Computed values

Task: estimate the PET-OMAD-S (machine-learned potential) result for AgInS2 (silver indium sulfide) (#31).
Answer: cell volume V (Z = 2) 193.4 Å³

Task: estimate the PET-OMat-S (machine-learned potential) result for Ti2TaVGe2Si6 (#5).
Answer: conventional cell volume 346.2 Å³ and number of formula units Z 2

Q: What does HSE give for Sr2ScTaO6 (I4/m)?
A: The unit cell volume is 261.0 Å³, the number of formula units Z is 2 and the volume per atom is 13.05 Å³.

Task: estimate the PBE+D3(BJ) result for FePSe3 (#148) (remark: doubtful).
Answer: cell volume (hexagonal axes) 560.3 Å³ and number of formula units Z 6